r2SCAN meta-GGA gives CdAs2O6 in P-31m an energy above hull (E_hull) of 0.0 meV atom⁻¹, a cohesive energy of the solid of 4.06 eV/atom and a calculated density of 5.97 g/cm3. r2SCAN meta-GGA predicts that ZrNa2GeSe4 in P2/m, No. 10 has an energy above hull (E_hull) of 35 meV atom⁻¹, a cohesive energy of the solid of 3.92 eV/atom and a calculated density of 4.63 g/cm3. r2SCAN meta-GGA predicts that PuZnSrO5 in C2/c, No. 15 has an energy above hull (E_hull) of 79 meV atom⁻¹, a cohesive energy of the solid of 5.18 eV/atom, a calculated density of 6.50 g/cm3 and an E_form (SOC) of -2.659 eV/atom. r2SCAN meta-GGA predicts that MgK2Si4O10 in P-1, No. 2 has an energy above hull (E_hull) of 0.0 meV atom⁻¹, a cohesive energy of the solid of 5.88 eV/atom and a calculated density of 2.57 g/cm3. r2SCAN+rVV10 predicts that C13H5F5O2 in P21, No. 4 has an energy above hull (E_hull) of 378 meV atom⁻¹, a cohesive energy of the solid of 5.34 eV/atom and a calculated density of 1.83 g/cm3. r2SCAN meta-GGA predicts that NbScO4 in Pnc2, No. 30 has an energy above hull (E_hull) of 14 meV atom⁻¹, a cohesive energy of the solid of 6.98 eV/atom and a calculated density of 4.78 g/cm3. r2SCAN meta-GGA predicts that RhAsP in P21/c, No. 14 has an energy above hull (E_hull) of 0.0 meV atom⁻¹, a cohesive energy of the solid of 4.57 eV/atom and a calculated density of 7.09 g/cm3. r2SCAN+U predicts that ZnNi2AsO6 in P1 has an energy above hull (E_hull) of 43 meV atom⁻¹ and a calculated density of 6.08 g/cm3. r2SCAN+rVV10 gives SnBaS2 in Pmn21, No. 31 an energy above hull (E_hull) of 106 meV atom⁻¹, a cohesive energy of the solid of 4.39 eV/atom, a calculated density of 4.67 g/cm3 and an E_form (SOC) of -1.420 eV/atom. In the lab, SnBaS2 (monoclinic, P21/c) shows a density of 4.65 g/cm³ (calculated from X-ray cell). r2SCAN meta-GGA gives AgLuCaS3 in C2/m, No. 12 an energy above hull (E_hull) of 43 meV atom⁻¹, a cohesive energy of the solid of 4.81 eV/atom and a calculated density of 5.40 g/cm3. r2SCAN+rVV10 gives C24H28Co2 in P-1, No. 2 an energy above hull (E_hull) of 156 meV atom⁻¹, a cohesive energy of the solid of 4.83 eV/atom and a calculated density of 1.55 g/cm3. r2SCAN meta-GGA gives VTiNiS4 in Cm, No. 8 an energy above hull (E_hull) of 5 meV atom⁻¹, a cohesive energy of the solid of 4.88 eV/atom and a calculated density of 4.15 g/cm3. r2SCAN meta-GGA predicts that Sm3Ba3NaSi6O20 in Ama2, No. 40 (remark: 4f levels left out) has an energy above hull (E_hull) of 0.0 meV atom⁻¹ and a calculated density of 4.62 g/cm3. r2SCAN meta-GGA predicts that Zn3Rb2GeP4 in C222, No. 21 has an energy above hull (E_hull) of 40 meV atom⁻¹, a cohesive energy of the solid of 2.74 eV/atom and a calculated density of 4.06 g/cm3. r2SCAN+U gives V4Co3CaO12 in P1, No. 1 an energy above hull (E_hull) of 57 meV atom⁻¹ and a calculated density of 5.11 g/cm3. r2SCAN+rVV10 predicts that C24H24Cl2N8O4Pt in P-1, No. 2 has an energy above hull (E_hull) of 191 meV atom⁻¹, a cohesive energy of the solid of 4.99 eV/atom, a calculated density of 1.95 g/cm3 and an E_form (SOC) of -0.230 eV/atom. r2SCAN+rVV10 gives Cu2BaSiSe4 in I222, No. 23 an energy above hull (E_hull) of 52 meV atom⁻¹, a cohesive energy of the solid of 4.14 eV/atom and a calculated density of 5.09 g/cm3. As measured, Cu2BaSiSe4 (trigonal) has a density of 5.281 g/cm³ (single crystal, calculated from X-ray cell). r2SCAN meta-GGA gives PtBaGeO6 in P312, No. 149 an energy above hull (E_hull) of 101 meV atom⁻¹, a cohesive energy of the solid of 4.69 eV/atom, a calculated density of 6.30 g/cm3 and an E_form (SOC) of -1.524 eV/atom. r2SCAN meta-GGA predicts that OsCsTeO6 in Imma, No. 74 has an energy above hull (E_hull) of 0.0 meV atom⁻¹, a cohesive energy of the solid of 4.47 eV/atom, a calculated density of 6.83 g/cm3 and an E_form (SOC) of -1.336 eV/atom. r2SCAN+rVV10 gives C2H12CuN8O8 in C2/c, No. 15 an energy above hull (E_hull) of 464 meV atom⁻¹, a cohesive energy of the solid of 3.84 eV/atom and a calculated density of 2.09 g/cm3. r2SCAN meta-GGA predicts that Sr5ZrTi4O15 in Cmmm has an energy above hull (E_hull) of 22 meV atom⁻¹, a cohesive energy of the solid of 6.50 eV/atom and a calculated density of 5.15 g/cm3. r2SCAN meta-GGA gives PuPbAgO5 in C2/c, No. 15 an energy above hull (E_hull) of 67 meV atom⁻¹, a cohesive energy of the solid of 4.57 eV/atom, a calculated density of 7.88 g/cm3 and an E_form (SOC) of -1.700 eV/atom. r2SCAN meta-GGA gives CsYN4H8 in C2/c, No. 15 an energy above hull (E_hull) of 0.0 meV atom⁻¹, a cohesive energy of the solid of 3.67 eV/atom and a calculated density of 2.69 g/cm3. r2SCAN meta-GGA gives Al2SrSiO6 in C2/c, No. 15 an energy above hull (E_hull) of 72 meV atom⁻¹, a cohesive energy of the solid of 6.30 eV/atom and a calculated density of 3.37 g/cm3.